We ran PBEsol on orthorhombic ordered Hf$_{0.5}$Ti$_{2.5}$In in Cmmm, orthorhombic and found that its polycrystalline shear wave velocity is 2.935 km s⁻¹ and its θ$_D$^el is 370.0 K.
When ScVPd6 in P4/mmm is calculated with r2SCAN, the max. atomic-sphere spin moment m$_s$ is 1.64 μB.
We ran r2SCAN on a random alloy of CoAl0.5Ga0.5 in Pm-3m and found that its mixing enthalpy is -0.7 meV atom⁻¹, its regular-solution interaction parameter is -0.005 eV per shared site, its net spin magnetic moment per atom is 0.00 μ_B/atom, its ρ is 7.75 g/cc and its excess volume relative to Vegard's law is -0.1 %.
When trigonal ordered Cs$_{1.5}$K$_{0.5}$MgI$_4$ in P$\bar{3}$m1, trigonal is calculated with r2SCAN+rVV10, the ⟨q$_{Bader}$⟩(Cs) is 0.86 e, the ⟨q$_{Bader}$⟩(K) is 0.80 e, the ⟨q$_{Bader}$⟩(Mg) is 1.65 e and the ⟨q$_{Bader}$⟩(I) is -0.84 e.
We ran HSE06 on orthorhombic CdO$_3$Pt in Pnma, orthorhombic and found that its theoretical minimum direct band gap is 1.95 eV and its theoretical fundamental gap including spin–orbit effects is 1.96 eV.
We ran HSE06 on a S vacancy (VS) in triclinic ordered GeSe$_{0.25}$S$_{0.75}$ in P$\bar{1}$, triclinic (2i position, fractional coordinates 0.3, 0.81, 0.85) (remark: further charges may be stable) and found that its (2+/0) level relative to the valence band maximum is 0.55 eV, its (2+/0) level's depth below the conduction band minimum is 1.09 eV, its (0/2-) level relative to the valence band maximum is 0.88 eV and its (0/2-) level's depth below the conduction band minimum is 0.76 eV.
We ran r2SCAN+rVV10 on a 2D form of monoclinic S$_5$SnTeW$_2$ in Cm, monoclinic (1-layer slab) and found that its cleavage energy is 0.34 J/m2.
When Ba4ScWReO12 in R3m is calculated with r2SCAN, the splitting of the top two valence bands is 0.00 eV.